First-principles data

Li4AlH3O2 (R-3m, No. 166) by the Bethe-Salpeter equation (on r²SCAN's bands) => Eb^BSE (lowest singlet exciton) 0.700 eV, energy separation from S1 to the first bright excitonic state 0.000 meV, total oscillator strength of the first bright excitonic transition 10.13 per nm³
BiHg2BeF7 (P1, No. 1) by the Bethe-Salpeter equation (on r²SCAN's bands) => Eb^BSE (lowest singlet exciton) 0.940 eV, energy separation from S1 to the first bright excitonic state 0.000 meV, energy of the first non-dark singlet exciton relative to the lowest singlet 0.000 meV, total oscillator strength of the first bright excitonic transition 3.52 per nm³, first bright exciton's oscillator strength in its most strongly absorbed polarisation 10.6 per nm³, E(S1) − E(T1) 994.5 meV